PBE+D3(BJ) predicts that tetragonal AuNa2KO2 in I4mm, tetragonal (remark: doubtful; without LO-TO splitting) has a top optical phonon of 575 cm⁻¹.

r2SCAN+rVV10 predicts that monoclinic Pd2SeS2Cl in C2/m, monoclinic has a density of 5.36 g/cm³, an energy above competing phases of 38 meV/atom and a cohesive energy of 3.59 eV/atom.

GGA-PBEsol predicts that cubic Rh3Cu in Pm-3m, cubic has an energy of formation of 0.12 eV per atom.

GGA-PBEsol gives cubic TlLi in Pm-3m, cubic a phonon-limited resistivity at 300 K along the best direction of 10.53 μΩ cm, a ratio of the highest to the lowest resistivity by direction of 1.00, a phonon-limited resistivity at 77 K by Ziman's formula of 2.27 μΩ cm, a rise of the phonon-limited resistivity with temperature at 300 K of 0.35 % per K, a Drude lifetime of the electrons at 300 K of 6.0 fs and a plasma energy in PBEsol of 8.78 eV.

VASP (PBE) gives NV⁻ in diamond with cap Si+Si and side Si at (−0.8, −0.8, 0)% strain a zero-field splitting D of 3093 MHz, a rhombic splitting E of 366 MHz, a contact coupling a of ¹³C at C1 of 109 MHz and a dipolar coupling b of ¹³C at C1 of 21.6 MHz.

RPBE gives trigonal AlBPSb in P3m1, trigonal an energy of formation of -0.08 eV per atom.

GGA-PBEsol predicts that rhombohedral AlBNAs in R3m, rhombohedral (-3% isotropic strain within the (0001) plane) has an elastic Debye temperature of 665.3 K.

r2SCANh gives trigonal Mg2CaN2 in P-3m1, trigonal a net moment of 0.00 μB per atom.